Compound	Space group	System	Theory	Remark	Result
AgBiO2	P21/m	hole transport	HSE06 with spin–orbit coupling	-	(PF/τ)_max (300 K) 20 ×10¹⁰ W/(m K² s); (PF/τ)_max (600 K) 47 ×10¹⁰ W/(m K² s); (PF/τ)_max (900 K) 63 ×10¹⁰ W/(m K² s)
Si36.1Zr4.9O13N46 glass	-	-	r²SCAN+rVV10	a learned potential made the glass	high-frequency dielectric constant ε_∞ 4.24; ε_s 10.4
Co3Cu	Pmmn	-	r2SCAN	-	ρ 9.123 g/cm^3; avg. NN distance r_NN 2.479 Å; a-axis length 4.073 Å; length of lattice vector b 4.979 Å; lattice parameter c 4.313 Å; mean Cu–neighbor distance (12 nearest neighbors) 2.493 Å
Hf5SnSb2	I4/mcm	-	r2SCAN	-	DOS at the Fermi level (SOC included) 0.62 per eV per atom
film of NaTl-type LiGa(110) on rock-salt LiI(100)	-	-	r²SCAN+rVV10	-	shortest film–substrate distance 2.70 Å; interface dipole Δ 0.809 eV
MgHgZn2Se4	I-42m	-	r²SCAN+rVV10	-	m_e* (DOS) 0.13 m₀; effective density of states for electrons at T = 300 K 1.2e+18 cm⁻³; splitting between the lowest and second-lowest conduction bands 1.92 eV; effective hole mass 0.72 m₀; hole DOS mass m_dh 1.6 m₀; effective density of states at the valence band edge at 300 K 5.3e+19 cm⁻³
Rb2CdPaSe4	P2/m	-	r²SCAN+rVV10	-	effective mass of electrons 34.00 m₀
ordered K1.5Na1.5Bi	P4/nmm	-	r²SCAN+rVV10	-	percentage of the positive CTE contribution offset by negative-Grüneisen modes at 300 K (r2SCAN) 0.00 %; adiabatic barocaloric coefficient dT/dp at 300 K from r2SCAN with van der Waals corrections 26.3 K/GPa
SrB2Se4	P21/c	-	r2SCAN	-	effective mass of electrons 2.50 m₀
Hf5Sn2	Ibam	-	r²SCAN+rVV10	-	atomic volume 21.9 Å³/atom
InOF(011) surface	Fddd	top layer half a plane of F, then O, from the bulk band edges	r2SCAN	-	surface EA 5.05 eV
La4Pt2Au	I41/amd	-	r2SCAN	-	electric field gradient V_zz at La 2.51 ×10²¹ V/m²; La quadrupolar coupling magnitude 12.5 MHz; highest zero-field quadrupole resonance frequency of the La nuclei 2.57 MHz